Computed values

* CuIn2 (Fm-3m): r²SCAN bulk resistivity at room temperature 4.9 μΩ·cm
* Mg2La3Pt2AuIn(010) surface (Amm2), 13.2 Å slab: HSE06 theoretical band gap E_g 0.00 eV
* Ca2MnI6 (R-3): r2SCAN+U+rVV10 magnitude of the spin contribution to the manganese magnetic moment in the presence of SOC 4.65 μB
* C16H12Cd3N2O16 (P-1): r2SCAN+rVV10 m_e* 4.90 m0
* SrAg2GaSn (Imm2): BEEF-vdW formation energy from the elements -0.31 eV atom⁻¹
* C5H6ClN3O (P21/c): r2SCAN+rVV10 magnitude of C_Q(Cl) 66.1 MHz, highest Cl NQR frequency 33.2 MHz
* β-Ga2O3 (C2/m), C on O's site next to Cl on O's site: PBE0 (remark: C_O–Cl_O(+5) may not be converged; the host may rearrange around C_O–Cl_O(+5)) metastable ε(+5/+4) − E_v 2.39 eV
* Li2ZrS3 (C2/m): r2SCAN+D4 V/N 17.8 Å^3/atom
* PtPbBiO6 (P312), +2.4% biaxial strain in the (0001) plane, other dimensions held: PBEsol (remark: without LO-TO splitting) top zone-centre optical mode 542 cm-1
* NaCl (R3m), +3% biaxial strain in the (11-20) plane: PBEsol (remark: doubtful) orientationally averaged effective hole mass (harmonic average) 2.515 m0
* Na2SnTeO6 (P21/c), holes: r2SCAN with spin–orbit coupling Seebeck coefficient at 600 K and a carrier concentration of 1e+18 cm⁻³ 833 μV/K, Seebeck coefficient at 600 K and a carrier concentration of 1e+19 cm⁻³ 635 μV/K, Seebeck coefficient at 600 K and a carrier concentration of 1e+20 cm⁻³ 436 μV/K, Seebeck coefficient at 600 K and a carrier concentration of 1e+21 cm⁻³ 240 μV/K
* Hf3S3Se2Te (P3m1), +2.25% biaxial strain in the (0001) plane, other dimensions held: rVV10 frequency of the lowest Γ-point optical mode (negative values denote imaginary frequencies) 16.19 cm-1
* ZrTa2Nb (P4/mmm): r²SCAN ε_2^inter(0.5 eV) 82, ε_2^inter(0.75 eV) 42, ε_2^inter(1 eV) 26, ε_2^inter(1.25 eV) 31, ε_2^inter(1.5 eV) 23, ε_2^inter(2 eV) 14
* SrZn2F6 (P-31m), uniaxially strained by +2% along [1-100]: PBEsol theoretical band gap E_g 4.58 eV
* BaZn2Si2O7 (Cmcm): r²SCAN Fröhlich polaron constant α of conduction electrons 2.85, polaronic binding energy of a conduction electron 136 meV, electron-polaron mass m_pol 0.76 m0, hole Fröhlich coupling constant 7.79, average ħω_LO 46 meV
* P-3m1 Rb2PtC2(10-10) on P42/nmc ZrO2(100): r2SCAN+rVV10 ideal work of separation 0.62 J/m^2, smallest cross-interface atomic separation 2.69 Å, interface dipole barrier -1.92 eV
* BiCuO4 (Cmmm), (001) in-plane biaxial strain of -0.5%: PBEsol (remark: without LO-TO splitting) top zone-centre optical mode 598 cm-1
* RbErS2 (R-3m): HSE06 (remark: 4f levels left out) theoretical band gap E_g 3.22 eV
* La2PtTe (R-3m): PET-OMat-S (machine-learned potential) frequency of the lowest Γ-point optical mode (negative values denote imaginary frequencies) 68.43 cm-1
* epsilon-Ag2V4O11 (C2/m): HSE06 (remark: without LO-TO splitting) top zone-centre optical mode 1066 cm-1
* ordered MgTe0.8S0.2 (P3m1): r2SCAN and r2SCAN+rVV10 largest component of the Pockels tensor 0.94 pm/V, (n³r)_max 10.1 pm/V, largest n³r divided by the dielectric constant along the field 1.29 pm/V
* La3Pt6Zn2 (Im-3m): r²SCAN λ at the reflectance dip 430 nm, reflectance at the local minimum of the reflection spectrum 43 %
* InAlCrF6 (C2): r2SCAN+U average chromium spin moment with its induced spin polarisation included 4 μB
* BaIn2TeSe3 (C2): r²SCAN shortest Ba–neighbor distance in the first coordination shell 3.437 Å, largest Ba–ligand distance in the first coordination shell 3.569 Å